With HSE06, we obtain for CrP₃O₉ (chromium metaphosphate) (P2₁/c, No. 14) a calculated direct band gap of 5.34 eV.

Calculations on CrBiCaO₅ (Pbca, No. 61) with r2SCAN+U yield a saturation magnetization of 0.10 T.